Computed values

With r²SCAN+rVV10, we obtain for Rb2AgAsS4 (space group P-1) a root-mean-square displacement of Rb along one axis at 0 K of 0.058 Å, a root-mean-square displacement of Ag along one axis at 0 K of 0.056 Å, a root-mean-square displacement of As along one axis at 0 K of 0.044 Å and a root-mean-square displacement of S along one axis at 0 K of 0.061 Å.
With r²SCAN+rVV10, we obtain for BaFe2Se3 (space group Pmc21) a root-mean-square displacement of Ba along one axis at 0 K of 0.047 Å, a root-mean-square displacement of Fe along one axis at 0 K of 0.046 Å and a root-mean-square displacement of Se along one axis at 0 K of 0.047 Å.
With r²SCAN+rVV10, we obtain for spinel CdS4Y2 a root-mean-square displacement of Y along one axis at 0 K of 0.042 Å, a root-mean-square displacement of Cd along one axis at 0 K of 0.043 Å and a root-mean-square displacement of S along one axis at 0 K of 0.052 Å.
Calculations on ZnGeF6 (space group R-3) with r2SCAN yield a root-mean-square displacement of Zn along one axis at 0 K of 0.043 Å, a root-mean-square displacement of Ge along one axis at 0 K of 0.036 Å and a root-mean-square displacement of F along one axis at 0 K of 0.062 Å.
Calculations on Nd3FeO6 (space group Cmc21) with r²SCAN+U yield a root-mean-square displacement of Nd along one axis at 0 K of 0.032 Å, a root-mean-square displacement of Fe along one axis at 0 K of 0.039 Å and a root-mean-square displacement of O along one axis at 0 K of 0.057 Å.
Calculations on monoclinic BiSe2 (space group C2/m) with r²SCAN+rVV10 yield a root-mean-square displacement of Bi along one axis at 0 K of 0.040 Å and a root-mean-square displacement of Se along one axis at 0 K of 0.047 Å.
With r2SCAN, we obtain for monoclinic KP2S6Sm (space group P21) a root-mean-square displacement of K along one axis at 0 K of 0.070 Å, a root-mean-square displacement of Sm along one axis at 0 K of 0.038 Å, a root-mean-square displacement of P along one axis at 0 K of 0.048 Å and a root-mean-square displacement of S along one axis at 0 K of 0.057 Å.
Calculations on NaInSe2 (space group R-3m) with r2SCAN yield a root-mean-square displacement of Na along one axis at 0 K of 0.075 Å, a root-mean-square displacement of In along one axis at 0 K of 0.041 Å and a root-mean-square displacement of Se along one axis at 0 K of 0.044 Å.